| Crystal | Symmetry | System | Method | Remark | Substitution energy [eV] |
|---|---|---|---|---|---|
| I2 Mg1 | P3m1, #156 | iodine-site sulfur (S(I)) (site 3 of 6), 1-in-24 replacement | PET-OMat-S+D3(BJ) (machine-learned potential) | - | 1.43 |
| Mo3 S2 Se6 Ti1 | Cm, #8 | sulfur-site nitrogen (N(S)) (next to 3 Mo), 1-in-4 replacement | rVV10 | - | 1.75 |
| Ga2 La2 Mg1 | P4/mbm, #127 | gallium-site zinc (Zn(Ga)), 1-in-12 replacement | r2SCAN+SOC | - | 0.71 |
| NiV2S4 | P-1 | Cd substituting for V, 1 in 10 | r2SCAN+SOC | doubtful: it includes the strain energy of another functional's geometry | 3.16 |